Calculations on InCo₂Y₂ [Immm, orthorhombic] with r2SCAN yield a distance to the convex hull of 98 meV atom⁻¹, an atomisation energy per atom of 4.27 eV atom⁻¹, a N(EF) of 0.77 per eV per atom, an unenhanced Sommerfeld coefficient γ of 9.10 mJ/(mol K²) and a crystallographic density Dx of 6.62 g/cc.

Calculations on Al₃NiPt₂ [R3m, rhombohedral] with PBEsol+DMFT yield an electronic specific heat coefficient Cel/T of 8.478 mJ/(mol K²).

Calculations on AlCu₅O₄ [P3̄m1, trigonal] with PET-MAD, harmonic, at constant volume, on a structure that the potential relaxed and DFT didn't yield a MLIP harmonic CV(298 K) of 197 J/(mol K).

Calculations on Tl₂Na₂B₁₀O₁₇ [C2/c, monoclinic] with r2SCAN yield a constant-volume heat capacity at 50 K of 102 J/(mol K), a constant-volume heat capacity at 100 K of 186 J/(mol K), a constant-volume heat capacity at 200 K of 319 J/(mol K), a constant-volume heat capacity at 298 K of 425 J/(mol K), a constant-volume heat capacity at 600 K of 620 J/(mol K) and a constant-volume heat capacity at 1000 K of 707 J/(mol K).

With r2SCAN, we obtain for MgTiIrIn [F-43m] a wavenumber of the lowest-lying optical phonon at the Brillouin zone centre (negative if imaginary) of 140.6 cm⁻¹, a mean linear thermal expansivity at 300 K of 10.65 ppm/K, a Gruneisen gamma at 300 K of 2.054, a constant-pressure heat capacity at 300 K of 93.96 J/(mol K) and a S at 298.15 K of 128.20 J/(mol K).

Calculations on Mo₂TiS₄ [C2/m, monoclinic] with r2SCAN yield a distance to the convex hull of 58 meV atom⁻¹, an atomisation energy per atom of 5.02 eV atom⁻¹, a N(EF) of 0.23 per eV per atom, an unenhanced Sommerfeld coefficient γ of 3.78 mJ/(mol K²) and a crystallographic density Dx of 5.19 g/cc.

With PBEsol, harmonic, we obtain for Ti₂GaNi₄Li₅O₁₂ [C2, monoclinic] a ratio of upper to lower edge frequency of the lowest phonon band gap (PBEsol, 1 if no gap) of 1, a PBEsol zero-point energy of 64.9 meV atom⁻¹, a harmonic lattice entropy at 298 K from PBEsol phonons of 413 J/(mol K) and a ρc_v (PBEsol, harmonic, 298 K) of 3.77 MJ/(m³·K).

Calculations on WMoTa metallic glass (atomic ratio W:Mo:Ta = 59:33:8) with r2SCAN (remark: a learned potential made the glass; some cells are partly ordered) yield a N(EF) of 0.74 per eV per atom and a noninteracting Sommerfeld coefficient of 2.0 ×10⁻⁴ k_B/K per atom.

Calculations on Sn₈Ni₃La₄ [Pmm2, orthorhombic] with r2SCAN yield a distance to the convex hull of 1 meV atom⁻¹, an atomisation energy per atom of 4.42 eV atom⁻¹, a N(EF) of 0.45 per eV per atom, an unenhanced Sommerfeld coefficient γ of 16.1 mJ/(mol K²), a crystallographic density Dx of 7.48 g/cc and a ΔEf with SOC of -0.707 eV atom⁻¹.

Calculations on Zr₂In₂MnS₆ [C2/m, monoclinic] with r2SCAN yield a phonon entropy at 50 K of 73 J/(mol K), a phonon entropy at 100 K of 165 J/(mol K), a phonon entropy at 200 K of 309 J/(mol K), a phonon entropy at 298 K of 408 J/(mol K), a phonon entropy at 600 K of 593 J/(mol K) and a phonon entropy at 1000 K of 732 J/(mol K).

With r2SCAN, we obtain for D022 VNi3 [I4/mmm] a distance to the convex hull of 0.0 meV atom⁻¹, an atomisation energy per atom of 4.88 eV atom⁻¹, a N(EF) of 0.55 per eV per atom, an unenhanced Sommerfeld coefficient γ of 5.20 mJ/(mol K²) and a crystallographic density Dx of 8.68 g/cc.

Calculations on ScPdCu [Cmcm] with r2SCAN yield a distance to the convex hull of 43 meV atom⁻¹, an atomisation energy per atom of 4.59 eV atom⁻¹, a N(EF) of 0.64 per eV per atom, an unenhanced Sommerfeld coefficient γ of 4.53 mJ/(mol K²) and a crystallographic density Dx of 7.30 g/cc.

Calculations on AlInAg₂Y₄ [R3̄m, rhombohedral] with r2SCAN yield a distance to the convex hull of 13 meV atom⁻¹, an atomisation energy per atom of 3.97 eV atom⁻¹, a N(EF) of 0.60 per eV per atom, an unenhanced Sommerfeld coefficient γ of 11.20 mJ/(mol K²) and a crystallographic density Dx of 5.98 g/cc.

Calculations on Hf2Co3Ni4 [C2/m] (-2.4% biaxial strain in the (010) plane, other dimensions held) with PBEsol+DMFT yield an electronic specific heat coefficient Cel/T of 47.007 mJ/(mol K²).

Calculations on ReTaP₂ [P6̄m2, hexagonal] with r2SCAN, harmonic yield an upper bound of the lowest-frequency phonon gap divided by its lower bound (r²SCAN calculation, 1 without a gap) of 1.56, a zero-point energy EZP from r2SCAN phonons of 46.3 meV atom⁻¹ and a r2SCAN vibrational entropy at 298 K of 104.4 J/(mol K).

Calculations on Cu₃Y₅ [P4/mmm, tetragonal] with r2SCAN yield a distance to the convex hull of 39 meV atom⁻¹, an atomisation energy per atom of 4.18 eV atom⁻¹, a N(EF) of 0.90 per eV per atom, an unenhanced Sommerfeld coefficient γ of 17.04 mJ/(mol K²) and a crystallographic density Dx of 5.45 g/cc.

Calculations on HgCu₂GeTe₂Se₂ [C2, monoclinic] with r2SCAN+rVV10 yield a distance to the convex hull of 20 meV atom⁻¹, an atomisation energy per atom of 3.13 eV atom⁻¹, a N(EF) of 0.01 per eV per atom, an unenhanced Sommerfeld coefficient γ of 0.16 mJ/(mol K²), a crystallographic density Dx of 6.64 g/cc and a ΔEf with SOC of -0.196 eV atom⁻¹.

Calculations on AgFeY₂C [P4/mmm, tetragonal] with r2SCAN yield a distance to the convex hull of 0.0 meV atom⁻¹, an atomisation energy per atom of 5.02 eV atom⁻¹, a N(EF) of 0.39 per eV per atom, an unenhanced Sommerfeld coefficient γ of 4.60 mJ/(mol K²) and a crystallographic density Dx of 6.26 g/cc.

Calculations on Al₄Pd₂Ca [P4₂/mnm, tetragonal] with r2SCAN yield a distance to the convex hull of 68 meV atom⁻¹, an atomisation energy per atom of 4.20 eV atom⁻¹, a N(EF) of 0.44 per eV per atom, an unenhanced Sommerfeld coefficient γ of 7.21 mJ/(mol K²) and a crystallographic density Dx of 4.86 g/cc.

With r2SCAN, we obtain for InPtCa₄ [C2/c, monoclinic] a distance to the convex hull of 57 meV atom⁻¹, an atomisation energy per atom of 3.34 eV atom⁻¹, a N(EF) of 0.62 per eV per atom, an unenhanced Sommerfeld coefficient γ of 8.82 mJ/(mol K²), a crystallographic density Dx of 4.34 g/cc and a ΔEf with SOC of -0.595 eV atom⁻¹.

With r2SCAN, we obtain for Cu₂NiCa [R3m, rhombohedral] a distance to the convex hull of 54 meV atom⁻¹, an atomisation energy per atom of 3.69 eV atom⁻¹, a N(EF) of 0.44 per eV per atom, an unenhanced Sommerfeld coefficient γ of 4.16 mJ/(mol K²) and a crystallographic density Dx of 5.38 g/cc.

Calculations on AuIrBa₂N [P4/mmm, tetragonal] with r2SCAN+rVV10 yield a distance to the convex hull of 0.0 meV atom⁻¹, an atomisation energy per atom of 4.90 eV atom⁻¹, a N(EF) of 0.37 per eV per atom, an unenhanced Sommerfeld coefficient γ of 4.30 mJ/(mol K²), a crystallographic density Dx of 9.14 g/cc and a ΔEf with SOC of -0.750 eV atom⁻¹.

Calculations on ZnYAsO [P4/nmm, tetragonal] with r2SCAN yield a phonon entropy at 50 K of 12.4 J/(mol K), a phonon entropy at 100 K of 39.6 J/(mol K), a phonon entropy at 200 K of 86.4 J/(mol K), a phonon entropy at 298 K of 120.4 J/(mol K), a phonon entropy at 600 K of 185.6 J/(mol K) and a phonon entropy at 1000 K of 235.6 J/(mol K).

Calculations on Al₄CuMn₃ [Pmmm, orthorhombic] (-1.2% (001) biaxial strain) with PBEsol+DMFT yield an electronic specific heat coefficient Cel/T of 100.88 mJ/(mol K²).

Calculations on Cu₂PtTi [P2₁/m, monoclinic] with PET-OMat, harmonic, on a structure that the potential relaxed and DFT didn't yield an upper edge divided by lower edge of the lowest-frequency gap in the phonon spectrum computed with a machine-learning force field (1 without a gap) of 1, a zero-point energy from a machine-learned potential of 29.7 meV atom⁻¹ and a S_vib (298 K, MLIP) of 137.2 J/(mol K).

Calculations on ZnPt₃Ba₂Si₄ [P4̄m2, tetragonal] with r2SCAN yield a distance to the convex hull of 121 meV atom⁻¹, an atomisation energy per atom of 4.87 eV atom⁻¹, a N(EF) of 0.44 per eV per atom, an unenhanced Sommerfeld coefficient γ of 10.3 mJ/(mol K²), a crystallographic density Dx of 8.73 g/cc and a ΔEf with SOC of -0.733 eV atom⁻¹.

With PBEsol+DMFT, we obtain for mu-Nb6Co7 [R-3m] (at 15 GPa) an electronic specific heat coefficient Cel/T of 58.02 mJ/(mol K²).

Calculations on Pt₂CuF₁₂ [P1̄, triclinic] with r2SCAN+rVV10 yield a phonon entropy at 50 K of 33 J/(mol K), a phonon entropy at 100 K of 104 J/(mol K), a phonon entropy at 200 K of 242 J/(mol K), a phonon entropy at 298 K of 352 J/(mol K), a phonon entropy at 600 K of 585 J/(mol K) and a phonon entropy at 1000 K of 768 J/(mol K).

With PBEsol+DMFT, we obtain for InAuTi [Cmcm, orthorhombic] an electronic specific heat coefficient Cel/T of 12.627 mJ/(mol K²).

With PET-OMAD-S (machine-learned potential), we obtain for GaB₃P₂Sb₂ [Cmm2, orthorhombic] a wavenumber of the lowest-lying optical phonon at the Brillouin zone centre (negative if imaginary) of 106.0 cm⁻¹, a mean linear thermal expansivity at 300 K of 4.859 ppm/K, a Gruneisen gamma at 300 K of 0.790, a constant-pressure heat capacity at 300 K of 154.80 J/(mol K) and a S at 298.15 K of 164.48 J/(mol K).

With r2SCAN+U, we obtain for CuMn₂P₂O₈ [P1̄, triclinic] a constant-volume heat capacity at 50 K of 34 J/(mol K), a constant-volume heat capacity at 100 K of 95 J/(mol K), a constant-volume heat capacity at 200 K of 173 J/(mol K), a constant-volume heat capacity at 298 K of 220 J/(mol K), a constant-volume heat capacity at 600 K of 285 J/(mol K) and a constant-volume heat capacity at 1000 K of 308 J/(mol K).

Calculations on Sr3SSe2 [P-3m1] with PET-OMAD-S (machine-learned potential) yield a wavenumber of the lowest-lying optical phonon at the Brillouin zone centre (negative if imaginary) of 78.87 cm⁻¹, a mean linear thermal expansivity at 300 K of 14.23 ppm/K, a linear thermal expansivity normal to the c-axis at 300 K of 12.72 ppm/K, a c-axis coefficient of thermal expansion (CTE) at 300 K of 17.26 ppm/K, a Gruneisen gamma at 300 K of 1.459 and a constant-pressure heat capacity at 300 K of 147.24 J/(mol K).